{"formula": "HfO2", "case": "Ru migration by the interstitial mechanism, polar orthorhombic, charge +2", "xc": "DFT-HSE06", "remark": "this method missed its lab check", "ΔEm ([0 0 1] direction) [eV]": 3.81}
{"formula": "Cs24Pr7AlO24", "sg": "Cm", "xc": "r2SCAN0", "E_form [eV per atom]": -1.95}
{"formula": "Ba3GeO4", "sg": "Pmn2_1", "xc": "r2SCAN shifted to the HSE06 gap", "long-wavelength refractive index": 2.01, "ion-clamped dielectric constant": 4.03, "real refractive index (589 nm)": 2.08, "zero-frequency electronic birefringence Δn(0)": 0.128, "Δn(589 nm)": 0.192, "Abbe number": 17}
{"formula": "Cu2CdSiTeSe3", "sg": "Cm", "case": "CB electrons", "xc": "r2SCAN+SOC", "remark": "The undoped crystal's own electrons and holes change the coefficient by 10 μV/K or more up to 10¹⁸ per cm³ at 900 K, and the second set's often at heavier doping and lower temperature too. Those values hang on the gap, and on giving electrons and holes the same relaxation time. r2SCAN usually makes a gap too narrow. HSE06 gives these bands a gap of 1.28 eV", "thermopower S with 1e+18 carriers/cm³ at 900 K [μV K⁻¹]": -325, "thermopower S with 1e+19 carriers/cm³ at 900 K [μV K⁻¹]": -218, "thermopower S with 1e+20 carriers/cm³ at 900 K [μV K⁻¹]": -119}
{"formula": "amorphous Hf90Al5La5 oxynitride with 50% N", "xc": "r2SCAN+rVV10", "remark": "a learned potential made the glass", "amorphous limit of thermal conductivity (Cahill–Pohl) at 300 K [W/m·K]": 0.92, "Cahill-Pohl minimum thermal conductivity at high temperature [W/m·K]": 1.0, "P-wave velocity VP [km/s]": 4.97, "S-wave velocity [km/s]": 2.58}
{"formula": "LaMoMnSi2", "sg": "I-4m2", "xc": "DFT-r2SCAN", "real part of the dielectric function at 633 nm": 4.6, "imaginary part of the dielectric function at 633 nm": 21}
{"formula": "CdAlSbSe", "sg": "R3m", "case": "(0001) plane strained biaxially by -3%, remaining dimensions unchanged", "xc": "DFT-PBEsol", "softest optical mode frequency at q = 0 (negative if unstable) [cm^-1]": 35.57}
{"formula": "Ra3Hf2O7", "sg": "I4/mmm", "xc": "DFT-r2SCAN", "average Bader volume per Ra atom [Å3]": 26.4, "average Bader volume per Hf atom [Å3]": 9.9, "average Bader volume per O atom [Å3]": 14.3}
{"formula": "Bi2Te3-type diindium tritelluride", "sg": "R-3m", "case": "uniaxially strained by +2.25% along [11-20]", "xc": "r2SCAN+D3(BJ)", "lattice parameter c [Å]": 29.08, "calculated density [g/cm³]": 6.549, "nearest-neighbor distance averaged over all atoms [Å]": 2.922, "smallest first-neighbour distance of indium [Å]": 2.873, "largest In–ligand distance in the first coordination shell [Å]": 3.174, "strain averaged over the two transverse directions [%]": -0.771, "measured": "In2Te3 (tetradymite type, R-3m): a = 4.27, c = 29.65 Å (high-pressure phase); unstrained In2Te3 (F-43m): density 5.8 g/cm³"}
{"formula": "BaRh2In", "sg": "P6_3/mmc", "xc": "DFT-PBEsol", "bulk modulus K [GPa]": 68}
{"formula": "Ba2GaNbO6", "sg": "Fm-3m", "case": "fluorine incorporated on the oxygen sublattice", "xc": "DFT-HSE06", "remark": "further charges may be stable", "(0/+) thermodynamic transition level above the valence band edge [eV]": 4.02, "(0/+) thermodynamic transition level below the conduction band edge [eV]": 0.79}
{"formula": "Mo4PdAu3C2", "sg": "P-3m1", "xc": "DFT-r2SCAN", "shear modulus G [GPa]": 62, "E [GPa]": 168}
{"formula": "1T-vanadium disulfide", "sg": "P-3m1", "case": "(01-13) surface, S-terminated, with V beneath", "xc": "r2SCAN+rVV10", "surface formation energy [J/m2]": 0.36}
{"formula": "Mg3In", "sg": "P6_3/mmc", "case": "(0001) surface, Mg3In-terminated, with Mg3In beneath", "xc": "DFT-r2SCAN", "surface formation energy [J/m2]": 0.52}
{"formula": "CrTiMoO6", "sg": "P42nm", "case": "(110) surface, ending in 3 O over Cr2Ti2Mo2O6, from the bulk band edges", "xc": "r2SCAN+U", "surface electron affinity (EA) [eV]": 5.35}
{"formula": "Hf2S3Se", "sg": "Fmm2", "case": "at p = 12 GPa", "xc": "vdW-DF3-opt2", "electronic density of states near the Fermi level (within about 0.2 eV) [states/eV per atom]": 0.429}
{"formula": "PNO", "sg": "I212121", "xc": "r2SCAN+D3(BJ)", "volume per atom [A^3/atom]": 12.1}
{"formula": "Sn2HfGeN4", "sg": "Cm", "case": "+3% strain along [010], no Poisson relaxation", "xc": "DFT-r2SCAN", "strain energy [meV per atom]": 8.186, "uniaxial normal stress (compression negative) [GPa]": 5.553}
{"formula": "SrRu2Ge3", "sg": "Cmcm", "xc": "DFT-r2SCAN", "ρλ product along the least favorable axis [×10⁻¹⁶ Ω m²]": 20.0}
{"formula": "LiCrP2O7", "sg": "P21", "xc": "r2SCAN+U", "effective DOS Nv (T = 300 K) [cm^-3]": 2.1e+20, "energy offset ΔE to the next same-spin valence band [eV]": 0.00, "separation of the valence-band edges of the two spin channels [eV]": 0.83}
{"formula": "K3TlF4", "sg": "Amm2", "xc": "r2SCAN shifted to the HSE06 gap", "real part of the refractive index for E ∥ a at 589 nm": 1.63, "refractive index along the b axis at 589 nm": 1.62, "refractive index at 589 nm for light polarized along c": 1.62}
{"formula": "Ag2GaAlSe4", "sg": "I-42m", "xc": "MACE-MPA-0 (machine-learned potential)", "elastic stiffness constant C44 [GPa]": 19.67, "Poisson's ratio νH in the Hill approximation": 0.352, "longitudinal wave speed cL in a polycrystal [km/s]": 3.709, "transverse elastic wave velocity in the polycrystal [km/s]": 1.773, "Debye temperature (elastic) [K]": 201.7}
{"formula": "Cs2BaF4", "sg": "I4/mmm", "xc": "mBEEF", "remark": "doubtful", "hole effective mass mh* harmonically averaged over directions [mₑ]": 6.093}
{"formula": "BaHBrCl", "sg": "Pm", "xc": "DFT-HSE06", "smallest first-neighbour distance of bromine [Å]": 2.901, "largest Br–ligand distance in the first coordination shell [Å]": 3.852}
{"formula": "YScIrCu", "sg": "F-43m", "xc": "DFT-r2SCAN", "remark": "metallic, and in good metals electrons carry most of the heat", "B/G ratio": 3.13, "longitudinal wave speed cL [km/s]": 4.39, "shear wave velocity [km/s]": 2.08, "Debye-averaged speed of sound [km/s]": 2.34, "Debye temperature [K]": 263, "κL,min [W/m·K]": 0.68}
{"formula": "alpha-quartz silicon dioxide", "sg": "P3_221", "case": "carbon incorporated on the silicon sublattice paired with a silicon vacancy", "xc": "DFT-r2SCAN", "remark": "the host may rearrange around C_Si–v_Si(-1); C_Si–v_Si can rearrange into a lower defect", "association energy (C_Si^{0} + V_Si^{-} -> (C_Si-V_Si)^{-}, isolated defects minus complex) [eV]": 1.07}
{"formula": "TmRhGe", "sg": "Pnma", "xc": "DFT-r2SCAN", "bulk modulus K [GPa]": 136}
{"formula": "In3As2Sb", "sg": "Immm", "xc": "DFT-HSE06", "softest optical mode frequency at q = 0 (negative if unstable) [cm^-1]": 29.98}
{"formula": "3C-Ag(110)/hexagonal SrP(10-10) junction", "xc": "r2SCAN+rVV10", "shortest interatomic distance across the interface [Å]": 2.48, "interface dipole potential step ΔV [eV]": 1.38}
{"formula": "SrMgGa2", "sg": "R3m", "xc": "DFT-HSE06", "electronic density of states near the Fermi level (within about 0.2 eV) [states/eV per atom]": 0.399, "average electron speed at the Fermi level [10⁵ m/s]": 5.475}
{"formula": "KFe2Se3", "sg": "Cmcm", "xc": "r2SCAN+SOC", "magnetocrystalline anisotropy constant [MJ/m³]": 0.16, "magnetocrystalline anisotropy (MCA) [meV per magnetic atom]": 0.079}
{"formula": "CaCu2GeSe4", "sg": "I-42m", "case": "(100) surface, 9.1 Å thick layer", "xc": "DFT-HSE06", "surface formation energy [J/m2]": 0.60}